formula  space group  theory  result
Ag<sub>3</sub>Cd  Pm-3m, No. 221  HSE03  unit cell volume 73.84 Å³; number of atoms in the cell 4
BC8 Si  -  DFT-LDA  conventional cell volume 283.0 Å³; number of atoms in the cell 16